monoclinic Ca₂TeO₅ [#15], calculated at 600 K by r²SCAN → lattice thermal conductivity within one 100 nm grain (a) 2.1 W/(m K), lattice thermal conductivity within one 100 nm grain (b) 1.9 W/(m K), lattice thermal conductivity within one 100 nm grain (c) 2.8 W/(m K)
tetragonal La₃MgCu₂ [#123] by r²SCAN → plasma frequency 3.93 eV, rms Fermi velocity 4.23 ×10⁵ m/s, resistivity times mean free path 14.9 ×10⁻¹⁶ Ω m², lowest plasma frequency 3.18 eV, highest plasma frequency 4.25 eV, resistivity times mean free path along best axis 12.5 ×10⁻¹⁶ Ω m²
tetragonal La₄SbTe₇ [#115], neutral La vacancy (next to 9 Te), 24-atom host supercell by r²SCAN → mean outward shift of the defect site's first shell of neighbours 0.017 Å, largest shift of a host atom 0.137 Å
tetragonal V₃Mo₂Al [#123] by r²SCAN → unscreened plasma energy of free electrons 2.78 eV, least unscreened plasma energy over polarisations 2.27 eV, lowest plasmon 22.44 eV, plasmonic quality −ε1/ε2 at 633 nm 0.09, sunlight absorbed by an opaque piece 37 %, daylight through a 10 nm film 15 %
ScGaO3 [P63cm], at 300 K by r²SCAN → median free path (heat carriers) 58 nm, median speed (heat carriers) 4.1 km/s, median lifetime (heat carriers) 14 ps
tetragonal ZrNb₂N [#129] by r²SCAN → density of states within about 0.4 eV of the Fermi level 0.751 states/eV per atom
monoclinic Ba₃SrU₂O₉ [#5] by r²SCAN+U shifted to the HSE06 gap → refractive index at 589 nm (at 19° from c) 2.00, refractive index at 589 nm (at 18° from a) 2.01, refractive index at 589 nm (along b) 2.02
trigonal RbNaZn₂P₂ [#164], interstitial P, at the defect's most favorable μ limit by r²SCAN with HSE06 band edges (remark: further charges may be stable) → formation energy with Fermi level in mid gap 1.38 eV
hexagonal YGaO₃ [#185] by G0W0 with spin-orbit coupling → calculated band gap 5.36 eV
TlCu2TaS4 [Ama2] by r²SCAN with spin–orbit coupling → undoped carriers of each sign (900 K) 1.1e+16 per cm³
NbSe2Cl2 [P-1], at 300 K by r²SCAN+rVV10 → frequency below which heat is carried (50%) 39 cm-1, frequency below which heat is carried (90%) 77 cm-1
monoclinic CsNp₂Se₆ [#12] by r²SCAN+rVV10 → mean Bader charge (Cs) 0.81 e, mean Bader charge (Np) 1.83 e, mean Bader charge (Se) -0.75 e
Ba2MgGe2O7 [P-421m], (101) surface, ending in O (out of GeO) over Ba, 2 O, Ge (out of GeO) and MgO, from the bulk band edges by r²SCAN → surface electron affinity 1.68 eV
monoclinic BaV₄O₉ [#13], neutral O vacancy, 4g position, fractional coordinates 0.11, 0.36, 0.65, O-rich chemical potential by r²SCAN+U → formation energy 3.76 eV
monoclinic Sr₆AlMo₃O₁₄ [#5] by HSE06 → calculated band gap 1.27 eV
Y4Pt3Cu [Pmm2] by r²SCAN → interband ε2 (3 eV) 11, interband ε2 (5 eV) 7.4